Calculated properties

Calculations on Na2Hf3O6(O2) in P21/m with r2SCAN0 yield a computed band gap of 5.8 eV.
With r²SCAN, we obtain for La3SbO3 in Fmmm an energy of formation of -3.1 eV/atom.
With r²SCAN, we obtain for Sc2RuAl3 in P63/mmc an elastic constant (C11) of 199 GPa, an elastic constant (C12) of 76.5 GPa, an elastic constant (C13) of 74.7 GPa, an elastic constant (C33) of 243 GPa and an elastic constant (C44) of 89.3 GPa.
With r2SCAN+rVV10 shifted to the HSE06 gap, we obtain for C10H11Cl2NO2 in Pc an onset of direct absorption at 1 per μm of 3.44 eV, a computed onset above band gap of 0.07 eV, an onset of direct absorption at 10 per μm of 4.04 eV, a direct absorption at 589 nm of 0.00 per μm and an efficiency of an ideal solar cell 0.5 μm thick by direct absorption of 1.3 %.